{"formula": "MgCaGe", "sg": "Pnma", "xc": "r2SCAN+rVV10", "unit-cell volume (12 atoms) [Å³]": 274.7, "volume per atom [Å³]": 22.89}
{"formula": "HfNbSnC", "sg": "P-3m1", "xc": "HISS", "unit-cell volume [Å³]": 130.6, "number of formula units Z": 2}
{"formula": "C2H8I2N4S2", "sg": "C2/c", "xc": "r2SCAN+rVV10", "unit-cell volume (72 atoms) [Å³]": 1002}
{"formula": "SnSrF6", "sg": "R-3m", "xc": "LDA", "unit-cell volume (hexagonal axes) [Å³]": 306.2, "number of atoms in the cell": 24}
{"formula": "Mg3ScP3", "sg": "R3m", "xc": "HSE", "unit-cell volume (hexagonal axes, 21 atoms) [Å³]": 482.8}
{"formula": "KFeNO7P", "sg": "P-1", "xc": "r2SCAN+U", "unit-cell volume (Z = 2) [Å³]": 295.7}
{"formula": "lead disulfide (PbS2)", "sg": "Pnnm", "xc": "GGA-PBEsol", "unit-cell volume [Å³]": 163.9, "number of atoms in the cell": 6}
{"formula": "ZnMgLi2K2Te4", "sg": "Cm", "xc": "GGA-PBEsol", "unit-cell volume (20 atoms) [Å³]": 593.3, "volume per atom [Å³]": 29.67}